Compound; Space group; Case; Theory; Surface EA [eV]
Mg2Sn2AsP3; C2, No. 5; (100) surface plane, terminated by half a layer of AsP over MgSn, from the bulk band edges; r²SCAN+rVV10; 4.00
Co3Cr4(PO4)6; P-1, No. 2; (010) surface plane, terminated by CrO3 over P, from the bulk band edges; r²SCAN+U; 4.15